Computed values

compound & symmetry & method & energy offset between the first and second valence bands [eV] \\
\hline
InPSe3S & P1 & r2SCAN+rVV10 & 0.51 \\
C$_4$H$_{10}$N$_2$O & P2$_1$/c & r2SCAN+rVV10 & 0.00 \\
Hg$_3$SnS$_2$F$_6$ & P-3m1 & r2SCAN & 0.00 \\
La4N2S3 & Pnnm & r2SCAN & 0.00 \\